{"formula": "monolayer PtS2 on PdBi2", "xc": "r²SCAN+rVV10 with HSE06 band edges", "remark": "this method failed a lab check: a barrier's change between two contacts, against spectra", "Schottky barrier height for electrons [eV]": 0.61, "Schottky barrier height for holes [eV]": 2.04}
{"formula": "tetragonal Hf3Ge(100)/tetragonal WO3(001) Schottky contact", "xc": "r²SCAN+rVV10 with HSE06 band edges", "remark": "this method failed a lab check: a barrier's change between two metals on one substrate", "Schottky barrier height for electrons [eV]": -0.820, "Schottky barrier height for holes [eV]": 2.48}
{"formula": "Bi(0001)/Ti-terminated PbTiO3(100) (tetragonal perovskite structure)", "xc": "r²SCAN+rVV10 with HSE06 band edges", "Schottky barrier height for electrons [eV]": 1.54}
{"formula": "Ni(111)/La2O3(0001) (A-type sesquioxide structure)", "xc": "r²SCAN+rVV10 with HSE06 band edges", "Schottky barrier height for electrons [eV]": 1.86}
{"formula": "CaSi on AlAs(110)", "xc": "r²SCAN with HSE06 band edges", "remark": "this method failed a lab check: a barrier's change between two contacts on one III–V crystal; this method failed a lab check: a barrier's change between two nitrides or other such compounds on Si or Ge", "Schottky barrier height for electrons [eV]": 0.23, "Schottky barrier height for holes [eV]": 1.76}
{"formula": "P21/c MoO2(010) on Fm-3m NaBr(100)", "xc": "r²SCAN+rVV10 with HSE06 band edges", "remark": "this method failed a lab check: a barrier's change between two metals on one substrate", "Schottky barrier height for electrons [eV]": 3.39, "Schottky barrier height for holes [eV]": 1.95}
{"formula": "C54-TiSi2(010) on Si(001) with an fluorine interstitial at the interface", "case": "1.35 x 10^14 cm^-2", "xc": "HSE06 hybrid DFT", "remark": "another sort of site lies lower; an idealized interface; the same calculation in r2SCAN failed its lab check", "electron SBH [eV]": 0.28, "Schottky barrier height for holes [eV]": 0.87}
{"formula": "ML PtSe2/Cu(111) interface", "xc": "r²SCAN+rVV10 with HSE06 band edges", "remark": "this method failed a lab check: a barrier's change between two contacts, against spectra", "Schottky barrier height for electrons [eV]": 0.908, "Schottky barrier height for holes [eV]": 0.833}
{"formula": "LaC2 on InAs(110)", "xc": "r²SCAN with HSE06 band edges", "remark": "this method failed its lab check", "Schottky barrier height for electrons [eV]": -0.72, "Schottky barrier height for holes [eV]": 0.97}
{"formula": "cubic Ni3Si(111)/hexagonal MnTe(0001) Schottky contact", "xc": "r²SCAN+rVV10 with HSE06 band edges", "remark": "this method failed a lab check: a barrier's change between two metals on one substrate", "Schottky barrier height for electrons [eV]": 0.97, "Schottky barrier height for holes [eV]": 0.10}
{"formula": "Pm-3n Nb3Sn(100) on Fm-3m SrO(100)", "xc": "r²SCAN+rVV10 with HSE06 band edges", "remark": "this method failed a lab check: a barrier's change between two metals on one substrate", "Schottky barrier height for electrons [eV]": 1.09, "Schottky barrier height for holes [eV]": 3.68}
{"formula": "trigonal Ti2O(0001)/rhombohedral YOF(0001) Schottky contact", "xc": "r²SCAN+rVV10 with HSE06 band edges", "remark": "this method failed a lab check: a barrier's change between two metals on one substrate", "Schottky barrier height for electrons [eV]": 1.61, "Schottky barrier height for holes [eV]": 5.05}
{"formula": "Fm-3m Ac(111) on P63/mmc WS2(0001)", "xc": "r²SCAN+rVV10 with HSE06 band edges", "remark": "this method failed a lab check: a barrier's change between two metals on one substrate", "Schottky barrier height for electrons [eV]": 0.507, "Schottky barrier height for holes [eV]": 0.997}
{"formula": "tetragonal WSi2(110)/rhombohedral MgTiO3(0001) Schottky contact", "xc": "r²SCAN+rVV10 with HSE06 band edges", "remark": "this method failed a lab check: a barrier's change between two metals on one substrate", "Schottky barrier height for electrons [eV]": 1.64, "Schottky barrier height for holes [eV]": 3.63}
{"formula": "ML SnSe2/Mo(110) interface", "xc": "r²SCAN+rVV10 with HSE06 band edges", "remark": "the sheet didn't stay whole; this method failed a lab check: a barrier's change between two contacts, against spectra", "Schottky barrier height for electrons [eV]": 0.494, "Schottky barrier height for holes [eV]": 0.941}
{"formula": "interfacial carbon impurity on silicon lattice sites, CoSi2(110) on Si(110)", "case": "1.59 x 10^14 cm^-2", "xc": "r2SCAN meta-GGA", "remark": "another sort of site lies lower; a lone dopant may differ; an idealized interface; this method failed its lab check", "electron SBH [eV]": 0.35, "Schottky barrier height for holes [eV]": 0.43}
{"formula": "Nb in place of Ti at the interface of TiSi(111) on Si(001)", "case": "1.12×10¹⁴ per cm²", "xc": "HSE06 hybrid DFT", "remark": "an idealized interface; the same calculation in r2SCAN failed its lab check", "electron SBH [eV]": 0.49, "Schottky barrier height for holes [eV]": 0.66}
{"formula": "I4/mmm In(110) on C2/c Al2Ge2O7(110)", "xc": "r²SCAN+rVV10 with HSE06 band edges", "remark": "this method failed a lab check: a barrier's change between two metals on one substrate", "Schottky barrier height for electrons [eV]": 1.47, "Schottky barrier height for holes [eV]": 4.18}
{"formula": "ZrPt3 on 3C-SiC(001)", "xc": "r²SCAN with HSE06 band edges", "remark": "this method failed its lab check", "Schottky barrier height for electrons [eV]": 0.68, "Schottky barrier height for holes [eV]": 1.54}
{"formula": "Ir(001) on CaCO3(10−14) (calcite structure)", "xc": "r²SCAN+rVV10 with HSE06 band edges", "Schottky barrier height for electrons [eV]": 4.43}
{"formula": "W(110)/Li3PO4(110) (lithiophosphate structure)", "xc": "r²SCAN+rVV10 with HSE06 band edges", "Schottky barrier height for electrons [eV]": 4.31}
{"formula": "α-FeSi2 on β-Ga2O3(100)", "xc": "r²SCAN with HSE06 band edges", "remark": "this method failed its lab check", "Schottky barrier height for electrons [eV]": 0.12, "Schottky barrier height for holes [eV]": 4.07}
{"formula": "TaNi2 on In2AsP(110)", "xc": "r²SCAN with HSE06 band edges", "remark": "this method failed its lab check", "Schottky barrier height for electrons [eV]": -0.13, "Schottky barrier height for holes [eV]": 0.88}
{"formula": "Zr5Si3 on Si(110), with segregated W", "xc": "r²SCAN with HSE06 band edges", "remark": "this method failed its lab check", "Schottky barrier height for electrons [eV]": 0.26, "Schottky barrier height for holes [eV]": 0.86}